First-principles data

Al2InGaTeSe3 (Cm) was studied in PBE+D3(BJ), where its unit cell volume equals 433.6 Å³ and its number of atoms in the cell equals 16.
Within DFT-PBEsol, alpha-sodium vanadium trioxide is found to have a unit cell volume (40 atoms) of 563.6 Å³ and a volume per atom of 14.09 Å³.
Sc4Pd2HgIn (C2/m) was studied in DFT-PBEsol, where its conventional cell volume (16 atoms) equals 310.2 Å³.
In2O3 (diindium trioxide) (R-3) was studied in DFT-PBEsol, where its volume of the conventional unit cell (hexagonal axes) equals 404.5 Å³ and its number of atoms in the cell equals 30.
Within r2SCAN+rVV10, RbPtNpS3 (Cmcm) is found to have a unit cell volume (Z = 4) of 580.6 Å³ and a volume per atom of 24.19 Å³.
Within HSE06+D3, H2HgNCl (Pmma) is found to have a unit-cell volume (10 atoms) of 151.2 Å³.
Within DFT (r2SCAN), Li2CaTiO4 (I-42m) is found to have a unit cell volume (Z = 2) of 177.8 Å³.
wurtzite boron monophosphide was studied in DFT-PBE, where its unit cell volume (Z = 2) equals 46.98 Å³ and its volume per atom equals 11.75 Å³.
Mg3InN3 (R-3m) was studied in DFT (r2SCAN), where its volume of the unit cell (hexagonal axes, 42 atoms) equals 543.9 Å³ and its volume per atom equals 12.95 Å³.
TlAgTe2 (I-4m2) was studied in OFR2, where its unit cell volume equals 229.1 Å³, its number of formula units Z equals 2 and its volume per atom equals 28.64 Å³.
Within PET-MAD-S 1.6 (machine-learned potential), URuB4 (Cmmm) is found to have a unit cell volume of 238.1 Å³ and a number of atoms in the cell of 24.
Within MACE-MPA-0 (machine-learned potential), PdAg (P21/m) is found to have a cell volume V (4 atoms) of 67.00 Å³.
SnCd5S2Se4 (C2/m) was studied in DFT-PBEsol, where its unit cell volume equals 530.5 Å³ and its number of formula units Z equals 2.
BeGeN2 (I-42d) was studied in DFT (r2SCAN), where its unit cell volume equals 147.6 Å³ and its number of atoms in the cell equals 16.
ordered In0.75Ga0.25P (I-42m) was studied in BEEF-vdW, where its conventional cell volume (16 atoms) equals 403.0 Å³.
Within DFT (r2SCAN), TaMn2Pt9 (P4/mmm) is found to have a unit cell volume (12 atoms) of 182.6 Å³.
Sc5Mg2Pd2Pt (P4/mbm) was studied in DFT (r2SCAN), where its conventional cell volume (Z = 2) equals 418.6 Å³ and its volume per atom equals 20.93 Å³.
Within DFT-PBEsol, KAu2PSe4 (I222) is found to have a volume of the conventional unit cell (16 atoms) of 430.2 Å³.
Within r2SCAN+rVV10, Mg19BeSe20 (P3m1) is found to have a cell volume V of 806.4 Å³, a number of formula units Z of 1 and a volume per atom of 20.16 Å³.
Ag2In (C2/c) was studied in PET-OMat-S (machine-learned potential), where its unit cell volume (Z = 4) equals 235.2 Å³.
Within DFT-PBEsol, BaCdBiH (P3m1) is found to have a volume of the conventional unit cell (4 atoms) of 103.7 Å³.
Within r2SCAN+rVV10, AgBi5Te2 (R-3m) is found to have a cell volume V (hexagonal axes, 48 atoms) of 1589 Å³.
Sc4InN5 (Immm) was studied in DFT-PBEsol, where its unit cell volume equals 228.4 Å³ and its number of formula units Z equals 2.
Within SCAN+rVV10, CdHfN2 (P3m1) is found to have a unit cell volume (4 atoms) of 53.69 Å³.
Within r2SCAN+rVV10, Ba(OH)2 (Pnma) is found to have a volume of the unit cell (Z = 4) of 272.2 Å³.
Within DFT (r2SCAN), B2 AuZn (Pm-3m) is found to have a unit-cell volume of 31.50 Å³, a number of atoms in the cell of 2 and a volume per atom of 15.75 Å³.
Within DFT-PBEsol, Li2Na2STe (P4mm) is found to have a volume of the conventional unit cell of 134.1 Å³, a number of atoms in the cell of 6 and a volume per atom of 22.36 Å³.
Within rev-vdW-DF2, Tl2S (R3) is found to have a volume of the conventional unit cell (hexagonal axes) of 2427 Å³ and a number of formula units Z of 27.
Ta3Re2S (P4/nmm) was studied in r2SCAN+rVV10, where its cell volume V (Z = 2) equals 194.0 Å³ and its volume per atom equals 16.17 Å³.
LuScO2Cl2 (P2/m) was studied in DFT (r2SCAN), where its volume of the conventional unit cell (12 atoms) equals 214.3 Å³.
Within DFT (r2SCAN), CdSeO4 (cadmium selenate) (F-43m) is found to have a unit-cell volume of 652.3 Å³ and a number of formula units Z of 4.
Within OFR2, Y3Au5 (P-62m) is found to have a conventional cell volume of 172.2 Å³, a number of formula units Z of 1 and a volume per atom of 21.52 Å³.